Computed values

ScAuAg (No. 107), +1% uniaxial strain along [110]; r2SCAN; lowest optical phonon frequency at Γ (imaginary shown as negative) 103.3 1/cm
Zn2SSe (I-42d), -1% biaxial strain in the (110) plane; Stillinger-Weber (force field); lowest optical phonon frequency at Γ (imaginary shown as negative) 124.2 1/cm
Na$_2$InPS$_4$ (No. 121); SG4; lowest optical phonon frequency at Γ (imaginary shown as negative) 13.91 1/cm; ⟨ε$_∞$⟩ 5.650; directionally averaged long-wavelength refractive index 2.377; birefringence (n$_e$ − n$_o$) 0.228
MgHg$_2$Zn$_2$O$_5$ (No. 160); SevenNet-l3i5 (machine-learned potential); lowest optical phonon frequency at Γ (imaginary shown as negative) 19.21 1/cm